Task: estimate the DFT (r2SCAN) result for W₂EuSi₂N [P4/mmm].
Answer: unit-cell volume 94.56 Å³ and number of atoms in the cell 6

Q: What does r2SCAN+D3(BJ) give for Sb₂OS₂ (antimony oxysulfide) [C2/m]?
A: The unit-cell volume is 436.0 Å³ and the number of formula units Z is 4.

Q: What does DFT (r2SCAN) give for Ir₃MnTb₂ [P6₃/mmc]?
A: The unit-cell volume is 213.4 Å³ and the number of formula units Z is 2.

Q: What does DFT (PBEsol) give for PtNiSi [F-43m]?
A: The unit-cell volume is 165.6 Å³, the number of atoms in the cell is 12 and the volume per atom is 13.80 Å³.

Q: What does DFT (PBE) give for Sn₂InCsO₆ [P4/mmm]?
A: The unit-cell volume (Z = 1) is 140.9 Å³.

Q: What does r2SCAN+U give for MnK₂O₃ [P1̄]?
A: The unit-cell volume (12 atoms) is 174.0 Å³.

Task: estimate the DFT (r2SCAN) result for Zn₂Ag₃ [C2/m].
Answer: unit-cell volume 158.8 Å³, number of atoms in the cell 10 and volume per atom 15.88 Å³

Q: What does MACE-MPA-0 (machine-learned potential) give for GaIn₄As₃Sb₂ [R3m]?
A: The unit-cell volume (hexagonal axes) is 936.8 Å³, the number of formula units Z is 3 and the volume per atom is 31.23 Å³.

Task: estimate the r2SCAN+rVV10 result for InAuS₂ [I4̄2d].
Answer: unit-cell volume (Z = 4) 381.1 Å³ and volume per atom 23.82 Å³

Q: What does DFT (PBEsol) give for TiS [P-6m2]?
A: The unit-cell volume is 28.68 Å³ and the number of formula units Z is 1.

Task: estimate the DFT (r2SCAN) result for TaCuRb₂Se₄ [Fddd].
Answer: unit-cell volume (Z = 8) 2019 Å³ and volume per atom 31.55 Å³

Task: estimate the PET-OMATPES (a learned potential that was trained on r2SCAN), at its own relaxed structure and not DFT's result for GaY [Cmcm].
Answer: unit-cell volume (8 atoms) 191.3 Å³ and volume per atom 23.91 Å³

Task: estimate the r2SCAN+rVV10 result for NiTa₂B₂Se [Pmmn].
Answer: unit-cell volume (12 atoms) 152.4 Å³

Task: estimate the r2SCAN+rVV10 result for LiB₃₈N₃₈ [P3̄].
Answer: unit-cell volume (Z = 1) 673.0 Å³

Q: What does PET-OMat-S (machine-learned potential) give for PtGe₂ (platinum digermanide) [Pnnm]?
A: The unit-cell volume (Z = 2) is 109.2 Å³ and the volume per atom is 18.20 Å³.

Task: estimate the DFT (r2SCAN) result for SnIn₇Ba₂ [P4̄m2].
Answer: unit-cell volume (10 atoms) 307.5 Å³